compound; space group; method; result
MnFe3; C2/m; PET-OMat-S (machine-learned potential); "volume of the conventional unit cell 88.00 Å³; number of atoms in the cell 8"
HfSnO4; Cmmm, No. 65; PBEsol; cell volume (Z = 2) 148.3 Å³